Simulation summary

formula & symmetry & system & functional & remark & result \\
\hline
Na4ZnP6O18·6H2O & P-1 & - & DFT-r2SCAN & - & bulk/shear modulus ratio 1.83; longitudinal wave velocity 4.88 km s⁻¹; v$_t$ 2.74 km s⁻¹; average elastic wave velocity v$_m$ 3.05 km s⁻¹; Debye temperature 407 K; minimum lattice thermal conductivity κ$_{min}$ 1.2 W/(m K) \\
Cs2RbCd2Cl7 & I4/mmm & - & r²SCAN + SOC & - & valence-band spin splitting Δ$_v$ 0.00 meV; linear-in-k valence-band spin-splitting parameter 0.00 eV Å; spin-splitting energy ΔE (CB) 0.00 meV; conduction-band spin-splitting constant α 0.00 eV Å \\
Co2B & I4/mcm & (110) surface, ending in Co over 2 B and, on the other side, ending in 2 Co over Co & DFT-r2SCAN & - & γ$_{avg}$ 2.96 J m⁻²; directionally averaged mean tensile surface stress f 2.5 N/m \\
PbS3 & P21/m & - & DFT-HSE06 & - & calculated band gap 0.60 eV \\
monoclinic AgMgO$_7$P$_2$ & C2 & - & r²SCAN and HSE06 & - & maximum thickness-shear electromechanical coupling coefficient k² 6.9 %; largest effective transverse piezoelectric coefficient of a clamped film 1.00 C m⁻²; maximum energy harvesting figure of merit 9.5 GPa \\
monoclinic AgAuBaGeSe$_4$ & C2 & n-type carriers & r²SCAN + SOC & The undoped crystal's own electrons and holes change the coefficient by 10 μV/K or more up to 10¹⁸ per cm³ at 600 K and up to 10¹⁹ at 900 K, and the second set's often at heavier doping and lower temperature too. Those values hang on the gap, and on giving electrons and holes the same relaxation time. r2SCAN usually makes a gap too narrow. HSE06 gives these bands a gap of 0.81 eV & maximum power factor divided by relaxation time at 300 K 8.3 ×10¹⁰ W/(m K² s); maximum power factor divided by relaxation time at 600 K 19 ×10¹⁰ W/(m K² s); maximum power factor divided by relaxation time at 900 K 28 ×10¹⁰ W/(m K² s) \\
fcc Pd(110)/cubic AlAs(110) interface & - & - & r²SCAN+rVV10 & - & shortest interfacial contact distance 2.39 Å; dipole potential step across the interface -0.25 eV \\
monoclinic C$_{17}$H$_{20}$Br$_2$O & P2$_1$ & - & r²SCAN+rVV10 & - & Bader partial charge averaged over C sites 0.05 e; Bader partial charge averaged over H sites 0.03 e; Bader partial charge averaged over O sites -1.19 e; Bader partial charge averaged over Br sites -0.17 e \\
tetragonal F$_5$PbV & I4/m & - & DFT-HSE06 & - & maximum magnitude of the atomic-sphere moment μ(V) 1.52 μ_B \\
tetragonal Ac$_4$CeN$_5$ & I4 & - & DFT-HSE06 & - & calculated smallest direct band-gap energy E$_g$,dir 0.39 eV \\
tetragonal CaCsP & P4/nmm & - & PET-OMat-S (machine-learned potential) & - & E$_f$ -0.81 eV/atom \\
SrGaTaO5 & C2/c & Ta on Ga's site & DD-RSH-CAM & further charges may be stable & E(2+/0) - E$_{VBM}$ 5.71 eV; E$_{CBM}$ - E(2+/0) 1.10 eV \\